| compound | space group | system | theory | remark | result |
|---|---|---|---|---|---|
| Gd deposited on CdS (0001) | - | - | r2SCAN with HSE06 band edges | this method failed a lab check: a barrier's change between two contacts on one III–V crystal; this method failed a lab check: a barrier's change between two nitrides or other such compounds on Si or Ge; 4f levels left out | electron barrier -0.20 eV; hole barrier 2.36 eV |
| K3Na3MnI8 | R-3m, No. 166 | - | r2SCAN+U+rVV10 | - | Curie Weiss temperature -2.3 K |
| In6S7 | P21/m | - | r²SCAN | - | elastic constant (C46) 1.0 GPa |
| metacinnabar (mercury sulfide) | - | chromium at the mercury position (CrHg) | r2SCAN+rVV10 with HSE06 band edges | further charges may be stable | transition level above valence band (+2/+1) 0.25 eV; transition level below conduction band (+2/+1) 0.14 eV |